Simulation summary

Q: What does r2SCAN give for GaSn3Sr (space group C2/m)?
A: The elastic stiffness C44 is 9.0 GPa, the elastic stiffness C55 is 15.9 GPa, the elastic stiffness C66 is 12.4 GPa, the elastic stiffness C15 is -1.6 GPa, the elastic stiffness C25 is 2.8 GPa and the elastic stiffness C35 is -4.9 GPa.

Q: What does r2SCAN give for Y2MnGe3 (space group Pmm2)?
A: The elastic stiffness C44 is 42.2 GPa, the elastic stiffness C55 is 48.1 GPa and the elastic stiffness C66 is 41.3 GPa.

Q: What does r2SCAN give for Cr3Se2S2 (space group C2/m)?
A: The elastic stiffness C11 is 140 GPa, the elastic stiffness C12 is 39.6 GPa, the elastic stiffness C13 is 50.5 GPa, the elastic stiffness C22 is 153 GPa, the elastic stiffness C23 is 56.3 GPa and the elastic stiffness C33 is 127 GPa.

Q: What does r2SCAN give for Co4InY4 (space group C2/m)?
A: The elastic stiffness C46 is 2.7 GPa.